Simulation summary

## C15H12CoN6O3 in P-1
r²SCAN+rVV10 results
in-plane hole effective mass: 2.0 m_e
hole density-of-states effective mass: 2.6 m_e
effective valence band density of states (300 K): 1.1e+20 cm⁻³
splitting between the top valence band and the next same-spin band: 0.11 eV
magnitude of the VBM offset between spin channels: 0.05 eV